When monoclinic Mg1 Se4 Tl2 U1 (P2/m, monoclinic) is calculated with r2SCAN+rVV10, the net magnetization is 0.0 Bohr magnetons per atom. When Fe7Al2 (P-3m1) (at 9 GPa) is calculated with r2SCAN+rVV10, the net magnetization is 1.8 Bohr magnetons per atom. When monoclinic Cs3 In1 K1 Li1 Sn3 (Cc, monoclinic) is calculated with r2SCAN meta-GGA, the net magnetization is 0.0 Bohr magnetons per atom. We ran r2SCAN meta-GGA on orthorhombic Ga1 H2 Pu1 Ru1 (Cmcm, orthorhombic) and found that its net magnetization is 0.0 Bohr magnetons per atom. We ran DFT (PBEsol) on YbPdAuIn (F-43m) and found that its net magnetization is 0.0 Bohr magnetons per atom. When rhombohedral Li3 Pu1 Se3 (R-3, rhombohedral) is calculated with r2SCAN meta-GGA, the net magnetization is 0.0 Bohr magnetons per atom. When tetragonal In1 Mn1 Pt6 (P4/mmm, tetragonal) is calculated with r2SCAN meta-GGA, the net magnetization is 0.6 Bohr magnetons per atom. We ran DFT-LDA on tetragonal Co3 Zn1 (P4/mmm, tetragonal) and found that its net magnetization is 1.1 Bohr magnetons per atom. We ran r2SCAN meta-GGA on hexagonal Cu1 Pd2 (P63/mmc, hexagonal) and found that its net magnetization is 0.0 Bohr magnetons per atom. When Cu(AsF6)F (Imma) is calculated with r2SCAN meta-GGA, the net magnetization is 0.0 Bohr magnetons per atom. We ran r2SCAN meta-GGA on tetragonal In1 Mn1 Pd6 (I4mm, tetragonal) and found that its net magnetization is 0.0 Bohr magnetons per atom. When rhombohedral Al4 Ca1 N4 O1 (R3m, rhombohedral) is calculated with r2SCAN meta-GGA, the net magnetization is 0.0 Bohr magnetons per atom.